Simulation summary

## SrCr(PO4)2 (space group P-1)
r2SCAN+U shifted to the HSE06 gap results
index of refraction at 589 nm along a principal axis tilted 29° from a: 1.82
refractive index n for 589 nm light polarised at 14° to the c axis: 2.07
n (λ = 589 nm, E at 34° to b): 2.31

## Pd(001) on Y2Si2O7(110) (thortveitite structure)
r2SCAN+rVV10 results
metal–substrate distance: 2.02 angstrom

## TbRuB₂(100) (space group Pnma), Tb-terminated, with 2 B beneath
r²SCAN results
workfunction: 2.7 eV

## CuBrI (space group Cmc21), at 4 GPa
rev-vdW-DF2 results
mean atomic volume: 23 A^3/atom

## AgV₃O₈ (space group P2₁/m), p-type conduction
HSE06+SOC results
remark: The holes are so heavy that they may hop rather than move in bands, which the calculation assumes
Seebeck coefficient at 300 K and a carrier concentration of 1e+18 cm⁻³: 767 μV K⁻¹
Seebeck coefficient at 300 K and a carrier concentration of 1e+19 cm⁻³: 569 μV K⁻¹
Seebeck coefficient at 300 K and a carrier concentration of 1e+20 cm⁻³: 370 μV K⁻¹
Seebeck coefficient at 300 K and a carrier concentration of 1e+21 cm⁻³: 170 μV K⁻¹

## Co₃Pd₅ (space group P4/mmm)
r²SCAN results
mean atomic volume: 14 A^3/atom

## K3Sn5Cl3F10 (space group Cmcm)
r2SCAN+rVV10 results
E_above_hull: 0.0 meV/atom
E_coh per atom: 3.99 eV atom⁻¹
crystallographic density Dx: 4.07 g cm⁻³
heat of formation with spin-orbit effects included: -2.418 eV atom⁻¹

## LaZnIn (space group P6₃/mmc)
r²SCAN results
Zn–In nearest-neighbor distance: 2.74 angstrom
La–In nearest-neighbor distance: 3.39 angstrom

## NiAs-type IrSn (space group P6₃/mmc)
r²SCAN results
resistivity temperature coefficient α at 300 K: 0.35 % per K
resistivity ρ at T = 77 K: 2.0 μΩ cm
300 K resistivity of a 8 nm line along the most conductive of the three axes: 20 μΩ cm
current-weighted MFP at 300 K: 12 nm
Drude relaxation time at 300 K: 12 fs
electronic thermal conductivity LσT at 300 K (Wiedemann–Franz): 75 W m⁻¹ K⁻¹

## BaSr₅Pt₃ (space group P2/m)
r²SCAN results
ρλ figure of merit along the worst transport axis: 121 ×10⁻¹⁶ Ω m²

## BaNi₄O₈(011̄2) (space group R3̄m), O-terminated, with O and 2 Ni beneath, from the bulk band edges
HSE06 results
surface EA: 5.3 eV

## ordered Mo₀.₅W₀.₅O₂ (space group P4/mmm)
HISS results
computed band gap Eg: 2.6 eV

## Ru₃V₂O₁₀ (space group P4₂/mnm)
r2SCAN+rVV10 results
largest atom-resolved magnetic moment: 0.97 Bohr magnetons
μ0M: 0.00 T
absolute value of the spin polarization at EF: 0.00 %
FM stabilisation energy against the most favourable competing order: -7 meV per magnetic atom

## Zr₄Mn₂In₅ (space group P2/m)
r²SCAN results
average QTAIM atomic volume of Zr: 16.9 Å3
average QTAIM atomic volume of Mn: 17.9 Å3
average QTAIM atomic volume of In: 25.9 Å3

## BaY₂Te₄ (space group Pnma)
HSE06 results
optical dielectric constant: 7.18
index of refraction: 2.68
birefringence: 0.064
R (below Eg): 0.208
electronic polarizability: 39.7 Å³ per formula unit

## AgCo5Al6 (space group Cmmm)
SevenNet-l3i5 (machine-learned potential) results
mean atomic volume: 12 A^3/atom

## Mg6ZrO8 (space group Fm-3m), interstitial O
r2SCAN with HSE06 band edges results
remark: further charges may be stable; The perfect crystal gains by a distortion that a defect or a carrier set off in another calculation, so it is probably unstable at 0 K, and these numbers are for the undistorted form
emission bandwidth at 300 K for hole capture by a center of charge -2: 0.81 eV

## orthorhombic Ru₂Si₃(100), terminated by half a plane of Si, with Si and 2 Ru beneath
r²SCAN results
workfunction: 4.9 eV

## Tb₄As₂Se₃ (space group Cm)
r2SCAN+rVV10 results
crystallographic density Dx: 6.93 g cm⁻³
energy above the convex hull of competing phases: 39 meV/atom

## BaCaGa₄O₈ (space group Imm2)
r²SCAN results
hole effective mass along [100]: 1.3 m_e
hole mass parallel to the c-axis: 6.1 m_e
hole effective mass along the b axis: 9.4 m_e

## SrIn2 (space group I41/amd)
HSE06 results
formation energy from the elements: -0.4 eV atom⁻¹

## C₆H₄B₂Cl₆N₂Se (space group C2/c)
r2SCAN+SOC results
valence-band spin splitting Δv: 0.00 meV
valence-band spin-splitting coefficient α: 0.00 eV Å
SOC-induced conduction-band spin splitting: 0.00 meV
SOC-induced spin-splitting parameter α (conduction band): 0.00 eV Å

## SrSn(AsO₄)₂ (space group P3̄)
HSE06 results
computed smallest direct gap: 4.80 eV
computed Eg^SOC: 4.58 eV
computed Eg^dir (with SOC): 4.78 eV

## TlBi2CuS4 (space group Cmcm)
r2SCAN+rVV10 results
electric field gradient Vzz at Tl: 6.36 ×10²¹ V/m²
η of the EFG at Tl: 0.12
electric field gradient Vzz at Bi: -7.41 ×10²¹ V/m²
η of the EFG at Bi: 0.48
absolute value of eQV_zz/h at the bismuth nucleus: 75.6 MHz
max. NQR freq. (Bi): 12.4 MHz

## Nb₆WCN₆ (space group P3m1)
PBEsol results
density of states within about 0.4 eV of the Fermi energy: 0.170 states/eV per atom
modulus of rigidity (Hill average): 233.4 GPa
polycrystalline Young's modulus (Hill): 571.6 GPa
elastic stiffness coefficient c11: 618.2 GPa
elastic stiffness coefficient c12: 222.6 GPa
elastic stiffness coefficient c13: 153.7 GPa

## TaVSi (space group P4/nmm)
r²SCAN results
bare intraband plasma frequency ħω_p: 4.35 eV
lowest plasmon energy: 20.72 eV
solar absorptance αs (opaque): 42 %
T_lum (film thickness 10 nm): 18 %
bandwidth of hyperbolic dispersion: 0.00 eV
average interband dielectric loss factor ε″ over the 800–2500 nm band: 36

## SrY2O4 (space group P-6)
r²SCAN results
net magnetic moment μ: 0.0 μB per atom

## NbRhCu₄ (space group F4̄3m)
PBEsol results
mean atomic volume: 12 A^3/atom

## Hg₂BeTe₃ (space group Cmc2₁), for T = 300 K
r2SCAN+rVV10 results
lattice contribution to the thermal conductivity: 0.72 W m⁻¹ K⁻¹
lattice thermal conductivity without isotope scattering: 0.72 W m⁻¹ K⁻¹
phonon thermal conductivity for a grain size of 100 nm: 0.45 W m⁻¹ K⁻¹
lattice thermal diffusivity (D_lat): 0.55 mm²/s
volumetric specific heat at constant volume: 1.30 MJ/(m³ K)
specific-heat-weighted anharmonic phonon linewidth in percent of frequency: 4.6

## NbV₂In (space group P4/mmm)
r²SCAN results
bulk modulus B0: 113 GPa

## ordered Mg₀.₂₅Zn₀.₇₅Se (space group I4̄2m)
r2SCAN shifted to the HSE06 gap results
computed absorption threshold measured from the band-gap energy: 0.02 eV
photon energy at which the direct absorption coefficient reaches 10 μm⁻¹: 3.89 eV
optical absorption coefficient for vertical transitions at a wavelength of 589 nm: 0.00 per μm
ideal PCE at 0.5 μm absorber thickness (direct transitions only): 8.4 %

## CsRbInGaO₄ (space group I4̄), at 9 GPa
r²SCAN results
unit-cell parameter a: 5.995 angstrom
lattice constant c: 7.291 angstrom
crystallographic density Dx: 5.917 g cm⁻³
average nearest-neighbor distance ⟨dNN⟩: 2.101 angstrom
smallest first-neighbour distance of cesium: 2.787 angstrom
longest Cs–neighbour distance in the first coordination sphere: 2.787 angstrom